Simulation summary

Q: What does HSEsol give for LaNiO2 [P4/mmm] (-2.4% biaxial strain in the (001) plane, other dimensions held) (remark: doubtful)?
A: The lowest optical phonon at the zone centre (negative if imaginary) is -112.1 cm⁻¹.